## WCrB2 [Amm2]
PBEsol+DMFT results
γ: 6.852 mJ/(mol K²)

## Mo$_{3}$IrN [Pm-3m]
PBEsol+DMFT results
γ: 11.275 mJ/(mol K²)

## Nb$_{12}$ZnIn$_{3}$ [Pmmm]
r2SCAN results
convex hull distance ΔE$_{hull}$: 49 meV/atom
cohesive energy per atom: 5.40 eV/atom
density of states at the Fermi energy: 1.28 per eV per atom
Sommerfeld constant without mass enhancement: 48.3 mJ/(mol K²)
density ρ: 8.65 g/cc

## Ca3AgAu4 [P4/mmm]
r2SCAN results
convex hull distance ΔE$_{hull}$: 67 meV/atom
cohesive energy per atom: 3.51 eV/atom
density of states at the Fermi energy: 0.38 per eV per atom
Sommerfeld constant without mass enhancement: 7.12 mJ/(mol K²)
density ρ: 9.63 g/cc
ΔE$_{f}$ with SOC: -0.645 eV/atom

## BaAgAu$_{2}$ [R-3m]
r2SCAN results
convex hull distance ΔE$_{hull}$: 62 meV/atom
cohesive energy per atom: 3.49 eV/atom
density of states at the Fermi energy: 0.22 per eV per atom
Sommerfeld constant without mass enhancement: 2.04 mJ/(mol K²)
density ρ: 10.03 g/cc
ΔE$_{f}$ with SOC: -0.536 eV/atom

## LaNbF$_{7}$ [P2$_{1}$/c]
PET-MAD, harmonic, at constant volume, on a structure that the potential relaxed and DFT didn't results
harmonic vibrational heat capacity at T = 298 K using a machine-learning force field (MLFF): 190.8 J/(mol K)

## Ta$_{2}$Mn$_{3}$Ni [R-3m]
PBEsol+DMFT results
γ: 11.976 mJ/(mol K²)

## LaRhGe$_{2}$ [Immm]
r2SCAN results
convex hull distance ΔE$_{hull}$: 41 meV/atom
cohesive energy per atom: 5.17 eV/atom
density of states at the Fermi energy: 0.36 per eV per atom
Sommerfeld constant without mass enhancement: 3.40 mJ/(mol K²)
density ρ: 7.85 g/cc

## Y$_{3}$InO [Pm-3m], temperature: 300
self-consistent phonons (a learned potential corrected by r2SCAN, on DFT's structure as the potential relaxed it when warm) results
lattice vibrational entropy at T = 300 K (SCPH, ML force field corrected to r2SCAN): 171.5 J/(mol K)
SCPH stabilisation temperature with a machine-learned force field corrected to the r2SCAN level: 0.0 K
anharmonicity score at 300 K for classical nuclei from SCPH with an r²SCAN-corrected ML potential: 0.16

## MoWIr4Si2 [No. 123]
PBEsol+DMFT results
γ: 5.840 mJ/(mol K²)

## LiZrCl$_{4}$ [P2/m]
r2SCAN+rVV10 results
convex hull distance ΔE$_{hull}$: 46 meV/atom
cohesive energy per atom: 4.23 eV/atom
density of states at the Fermi energy: 0.22 per eV per atom
Sommerfeld constant without mass enhancement: 3.12 mJ/(mol K²)
density ρ: 3.00 g/cc

## KLiSO4 [P63]
r2SCAN results
Cv (T = 50 K): 33.6 J/(mol K)
Cv (T = 100 K): 62.3 J/(mol K)
Cv (T = 200 K): 95.9 J/(mol K)
Cv (T = 298 K): 118.3 J/(mol K)
Cv (T = 600 K): 151.9 J/(mol K)
Cv (T = 1000 K): 165.2 J/(mol K)